DFT results

film of MgGeAs2(001) on CuAlTe2(001), lattice match 2 | r2SCAN+rVV10 | interfacial work of separation: 1.97 J/m^2 | minimum distance across the interface: 2.36 angstrom
ZrPdZn [P-62m] | r2SCAN | resistivity × MFP, worst axis: 23.5 ×10⁻¹⁶ Ω m²
Cu3Ga2Cr12Se24 [I-4m2] | r2SCAN | bulk modulus: 70 GPa
NbMo3 [Fm-3m] | WC | density of states within about 0.2 eV of the Fermi energy: 0.531 states/eV per atom | mean carrier speed at the Fermi energy: 6.773 10⁵ m/s | GH: 110.3 GPa | isotropic Young's modulus in the Voigt–Reuss–Hill (VRH) scheme: 288.8 GPa | elastic stiffness constant C11: 452.9 GPa | elastic stiffness constant C12: 152.3 GPa
Bi2TeS2 [R3m], at 300 K | r2SCAN+rVV10 | intragranular κ_lat along the a axis (grain size 100 nm): 1.6 W m-1 K-1 | lattice thermal conductivity along the b axis within a single 100 nm grain: 1.6 W m-1 K-1 | intragranular κ_lat along the c axis (grain size 100 nm): 0.35 W m-1 K-1
Ru(0001) on a RbLuS2(0001) substrate | r2SCAN+rVV10 with HSE06 band edges (remark: this method failed a lab check: a barrier's change between two metals on one substrate) | n-type Schottky barrier: 3.01 eV | p-type Schottky barrier: 0.22 eV
rooseveltite (bismuth(III) arsenate) | r2SCAN shifted to the HSE06 gap+SOC | E_onset (direct absorption, α = 1/μm): 4.44 eV | calculated excess of the optical onset over the energy gap: 0.11 eV | E_onset (direct absorption, α = 10/μm): 4.60 eV | coefficient of direct absorption for 589 nm light: 0.00 per μm | ideal solar cell efficiency η (thickness L = 0.5 μm, direct absorption): 0.0 %
Rh2NiLa2Si3 [Amm2, no. 38] | r2SCAN | modulus of rigidity: 64.3 GPa | Young's modulus (Y): 165 GPa | Poisson ratio (ν): 0.28 | density: 7.04 g cm⁻³ | bulk modulus B: 127 GPa | universal anisotropy index A^U: 0.18
Co4MnY [F-43m, no. 216], neutral cobalt on the yttrium site, 24-atom cell, from the pure elements | AM05 (remark: doubtful: it includes the strain energy of another functional's geometry) | formation energy E_f: 2.3 eV
AgMg2F5 [Cmcm, no. 63] | r2SCAN+D3(BJ) | ΔEf: -3.1 eV atom⁻¹
La3Ag4Sn2 [C2/m] | r2SCAN | lanthanum 5d occupation number per atom: 2.1 | occupied La 5d band centre relative to EF: -2.08 eV | lanthanum 4f occupation number per atom: 0.2 | occupied La 4f band centre relative to EF: -1.40 eV | silver 4d occupation number per atom: 9.8 | occupied Ag 4d band centre relative to EF: -4.91 eV
Ni3Fe6Si2Ge [Imm2, no. 44] | PBEsol | volume: 11 A^3/atom